Simulation summary

Within r2SCAN, hexagonal Ga4 Ge2 Sc3 in No. 189 is found to have a unit cell volume (9 atoms) of 160.5 Å³ and a volume per atom of 17.84 Å³.

Within PBEsol, trigonal silver aluminium diselenide in No. 156 is found to have a unit cell volume of 83.46 Å³ and a number of atoms in the cell of 4.